Simulation summary

r²SCAN with HSE06 band edges gives a Mg interstitial in BaMgO2 (Cmcm, no. 63) (at the allowed chemical potentials that minimize its formation energy) (remark: further charges may be stable) a ΔE_f(q = +2) with the Fermi energy at the VBM of -3.24 eV, a ΔE_f(q = +1) with the Fermi energy at the VBM of 1.06 eV and a ΔE_f(q = 0) with the Fermi energy at the VBM of 5.68 eV. r²SCAN+rVV10 with HSE06 band edges gives Li replacing Ca in BaCaMgAsP (Cmc21, no. 36) (at the allowed chemical potentials that minimize its formation energy) a ΔE_f(q = 0) with the Fermi energy at the VBM of 1.30 eV and a ΔE_f(q = -1) with the Fermi energy at the VBM of 1.33 eV.